{"formula": "cubic La12Co6Ge", "sg": "Im-3", "xc": "r2SCAN", "cell volume V [Å³]": 1037, "number of formula units Z": 2}
{"formula": "hexagonal NbMoTe4", "sg": "P-6m2", "xc": "rev-vdW-DF2", "cell volume (Z = 1) [Å³]": 155.2, "volume per atom [Å³]": 25.87}
{"formula": "hexagonal HfWN2", "sg": "P-6m2", "xc": "r2SCAN", "unit-cell volume [Å³]": 43.82, "number of atoms in the cell": 4}
{"formula": "tetragonal Ge2NF", "sg": "I-42d", "xc": "r2SCAN", "unit-cell volume [Å³]": 210.7, "number of formula units Z": 4, "volume per atom [Å³]": 13.17}
{"formula": "half-Heusler LiGaSi", "xc": "MS2", "unit cell volume (12 atoms) [Å³]": 203.5}
{"formula": "rhombohedral CsSnCl3", "sg": "R-3c", "xc": "PBE", "unit-cell volume (hexagonal axes, Z = 12) [Å³]": 2609}
{"formula": "orthorhombic H6Si2O", "sg": "Imm2", "xc": "PBE", "volume of the unit cell (18 atoms) [Å³]": 358.9}
{"formula": "tetragonal Lu2BiO2", "sg": "I4/mmm", "xc": "r2SCAN", "cell volume [Å³]": 190.0, "number of formula units Z": 2, "volume per atom [Å³]": 19.00}
{"formula": "ScIn2AlN4", "sg": "I4/mmm", "xc": "r2SCAN", "volume of the unit cell [Å³]": 182.8, "number of atoms in the cell": 16}
{"formula": "trigonal NiGeTeO6", "sg": "P312", "xc": "r²SCAN+U", "cell volume [Å³]": 95.31, "number of atoms in the cell": 9, "volume per atom [Å³]": 10.59}
{"formula": "tetragonal BaSr3S4", "sg": "P4/mmm", "xc": "r2SCAN", "conventional cell volume [Å³]": 232.8, "number of atoms in the cell": 8}
{"formula": "In3GaAlN5", "sg": "R3m", "xc": "HSE06", "volume of the unit cell (hexagonal axes, 30 atoms) [Å³]": 407.7}
{"formula": "monoclinic Au2HgSnSSe3", "sg": "Cm", "xc": "PBEsol", "unit cell volume [Å³]": 415.1, "number of formula units Z": 2}
{"formula": "AgAlSiS4", "sg": "I-4", "xc": "MACE-MPA-0 (machine-learned potential)", "cell volume (14 atoms) [Å³]": 314.2}
{"formula": "trigonal InAl3As2Sb2", "sg": "P3m1", "xc": "HSE06", "unit-cell volume [Å³]": 218.7, "number of formula units Z": 1}
{"formula": "rhombohedral Cs4ZnAs2", "sg": "R-3m", "xc": "r2SCAN", "conventional cell volume (hexagonal axes, 21 atoms) [Å³]": 964.5}
{"formula": "triclinic Zr15WO9N16", "sg": "P1", "xc": "r2SCAN", "cell volume (41 atoms) [Å³]": 519.9}
{"formula": "chalcopyrite AgGaTe2", "xc": "HSE06", "unit cell volume (Z = 4) [Å³]": 494.2}
{"formula": "HfTi2Ge2", "sg": "P4/mbm", "xc": "r2SCAN", "unit cell volume [Å³]": 168.9, "number of formula units Z": 2}
{"formula": "K2UCmO6", "sg": "I4/mmm", "xc": "r²SCAN+U", "conventional cell volume [Å³]": 322.0, "number of atoms in the cell": 20}
{"formula": "tetragonal Tl2MgCrF6", "sg": "I4/mmm", "xc": "r²SCAN+U", "volume of the unit cell [Å³]": 285.8, "number of atoms in the cell": 20, "volume per atom [Å³]": 14.29}
{"formula": "monoclinic Ga4Ta3NbO16", "sg": "C2", "xc": "MACE-MPA-0 (machine-learned potential)", "volume of the conventional unit cell [Å³]": 528.9, "number of formula units Z": 2}
{"formula": "hexagonal Hf3Si3N8", "sg": "P-6", "xc": "vdW-DF2", "unit cell volume [Å³]": 200.7, "number of formula units Z": 1}
{"formula": "Y2Fe2CGe2", "sg": "C2/m", "xc": "r2SCAN", "unit cell volume [Å³]": 224.0, "number of formula units Z": 2, "volume per atom [Å³]": 16.00}
{"formula": "orthorhombic Hg3ZnTe4", "sg": "Pmm2", "xc": "PBEsol", "conventional cell volume (8 atoms) [Å³]": 261.4}
{"formula": "Pt3PdNi2Si6", "sg": "Pmm2", "xc": "HSE06", "cell volume V (12 atoms) [Å³]": 160.3}
{"formula": "Ca2LaSbO6", "sg": "Pc", "xc": "r2SCAN", "cell volume [Å³]": 273.0, "number of atoms in the cell": 20}
{"formula": "trigonal Ga4PAs2Sb", "sg": "P3m1", "xc": "PBEsol", "cell volume [Å³]": 187.2, "number of formula units Z": 1}
{"formula": "tetragonal YLuAgO2", "sg": "I4mm", "xc": "HSE06", "unit cell volume [Å³]": 178.0, "number of atoms in the cell": 10}
{"formula": "tetragonal MgAl2Se4", "sg": "I-42m", "xc": "HSE06", "cell volume V (14 atoms) [Å³]": 353.8}
{"formula": "orthorhombic Sc2PbSb", "sg": "Cmcm", "xc": "OFR2", "unit-cell volume (Z = 4) [Å³]": 396.2}
{"formula": "Hf2ZrNbO8", "sg": "Pmm2", "xc": "PET-OMAD-S (machine-learned potential)", "volume of the unit cell [Å³]": 129.4, "number of formula units Z": 1}